First-principles data

Crystal & Space group & Theory & Remark & Barrier to splitting adsorbed NH3 in r2SCAN [eV] & Transition-state energy for splitting NH3 in r2SCAN [eV] \\
\hline
(101)-oriented CaMgGe surface & Pnma, orthorhombic & DFT (r2SCAN) & on (101), N next to Ca, H to Ca and Ge & 0.73 & -0.165 \\